Computed values

Crystal & Space group & Method & Result \\
\hline
Rb8Au2HgO & No. 2 & r²SCAN & states at Fermi level with spin-orbit coupling 0.31 per eV per atom \\
Mg16TaAl12 & No. 160 & r²SCAN & states at Fermi level with spin-orbit coupling 0.39 per eV per atom; cohesive energy with spin-orbit coupling 2.68 eV/atom \\